Computed values

monoclinic Hf₂Se₃S₃ (Pm, monoclinic) by optB88-vdW → calculated smallest direct bandgap minus fundamental bandgap of an isolated layer 0.12 eV, monolayer ionization potential 5.447 eV, vacuum level difference across the freestanding monolayer 0.13 eV, calculated bulk-to-monolayer band-gap widening 0.15 eV, net magnetic moment per unit area of a freestanding monolayer 0 μB per nm²